| formula | space group | theory | net magnetic moment [μB/formula unit] |
|---|---|---|---|
| pyrite-type RuS2 | Pa-3 | HSE06 hybrid DFT | 0.00 |
| CaAg2Sn2Te4 | R-3m, #166 | GGA-PBE | 0.00 |